DFT results

## CaSi2Zn2 in I4/mmm, #139
DFT (r2SCAN) results
cell volume: 178.8 Å³
number of formula units Z: 2

## Cu3In4Mn in I4/mmm, #139
SevenNet-0 (machine-learned potential) results
unit cell volume: 280.1 Å³
number of atoms in the cell: 16

## CSe2TaTi in P3m1, #156
BEEF-vdW results
volume of the unit cell (5 atoms): 89.04 Å³

## In2O6TiZn in R3, #146
SevenNet-l3i5 (machine-learned potential) results
unit cell volume (hexagonal axes): 373.6 Å³
number of formula units Z: 3

## Au4In3Sb in Pmm2, #25
hybrid DFT (HSE06) results
remark: doubtful: it relaxed to a cell whose proportions differ from the given one's by over 8%
conventional cell volume (8 atoms): 171.3 Å³
volume per atom: 21.42 Å³

## BCs3LiS4 in P-1, #2
DFT (r2SCAN) results
unit cell volume: 582.5 Å³
number of atoms in the cell: 18

## LaY in P-6m2, #187
DFT-PBE results
volume of the unit cell: 70.11 Å³
number of atoms in the cell: 2

## Ir5NiSi4 in P-3m1, #164
DFT (r2SCAN) results
cell volume: 137.7 Å³
number of formula units Z: 1

## B4Mo2PSc in P-6m2, #187
DFT (r2SCAN) results
cell volume: 83.76 Å³
number of atoms in the cell: 8
volume per atom: 10.47 Å³

## zinc blende CdSe in F-43m, #216
bond-order (force field) results
unit cell volume (8 atoms): 220.8 Å³

## As2Mg3P4 in P-43m, #215
DFT (r2SCAN) results
conventional cell volume: 201.3 Å³
number of formula units Z: 1
volume per atom: 22.37 Å³

## PbSe2Te2Zn3 in Cm, #8
DFT-PBEsol results
cell volume V (Z = 2): 385.8 Å³

## InNi8Sn2 in Immm, #71
DFT (r2SCAN) results
conventional cell volume: 295.0 Å³
number of atoms in the cell: 22

## Ge3SiZr5 in P6_3/mcm, #193
DFT (r2SCAN) results
volume of the unit cell: 339.8 Å³
number of atoms in the cell: 18
volume per atom: 18.88 Å³

## HT-clinoenstatite MgO3Si
PET-OMat-S (machine-learned potential) results
unit-cell volume (40 atoms): 420.2 Å³
volume per atom: 10.50 Å³

## Se3SnZr in R-3, #148
r2SCAN+rVV10 results
unit cell volume (hexagonal axes, 30 atoms): 822.3 Å³

## ordered Zr0.5Ti0.5O2 in Pmma, #51
AM05 results
volume of the unit cell: 154.1 Å³
number of atoms in the cell: 12

## N6Nb3Ti2V in Cm, #8
DFT-PBE results
unit-cell volume (24 atoms): 242.7 Å³

## β-Ti
DFT (LDA) results
unit cell volume: 31.78 Å³
number of atoms in the cell: 2
volume per atom: 15.89 Å³

## Ir3Ru2 in I4/mmm, #139
PET-OMat-S (machine-learned potential) results
conventional cell volume (10 atoms): 142.0 Å³

## Bi2IrTe6V in Pmn2_1, #31
r2SCAN+rVV10 results
cell volume V: 580.2 Å³
number of atoms in the cell: 20
volume per atom: 29.01 Å³

## Ba2O6PbZr in I4/m, #87
DFT-PBEsol results
unit-cell volume: 299.9 Å³
number of atoms in the cell: 20

## BaGa2LuPd2 in P-3m1, #164
r2SCAN+SOC results
cell volume V: 137.3 Å³
number of atoms in the cell: 6

## Cu2Rb2STe in Amm2, #38
hybrid DFT (HSE06) results
cell volume: 424.7 Å³
number of formula units Z: 2

## TeZn in P-3m1, #164
PET-OMAD-S+D3(BJ) (machine-learned potential) results
cell volume V (4 atoms): 102.2 Å³

## BiO9SmW2 in Pnma, #62
vdW-DF-cx results
cell volume: 731.6 Å³
number of formula units Z: 4
volume per atom: 14.07 Å³

## C18H8N4Se2 in C2/m
rVV10 results
volume of the conventional unit cell: 677.4 Å³
number of formula units Z: 2

## Cu2FeGaO7Rh2 in R3m, #160
r2SCAN+U+rVV10 results
unit cell volume (hexagonal axes): 438.8 Å³
number of formula units Z: 3

## BrK2PPb in Cmmm, #65
SevenNet-l3i5 (machine-learned potential) results
remark: doubtful: it relaxed to a cell whose proportions differ from the given one's by over 8%
unit cell volume (10 atoms): 363.6 Å³

## Ga4Pd2Y5 in Pbam, #55
DFT (r2SCAN) results
volume of the conventional unit cell (Z = 2): 484.2 Å³

## CCr2NNb2 in P2_1/m, #11
DFT-PBEsol results
unit cell volume: 133.3 Å³
number of formula units Z: 2
volume per atom: 11.11 Å³

## Nb2Te4V in C2/m, #12
DFT (r2SCAN) results
unit cell volume (Z = 2): 341.7 Å³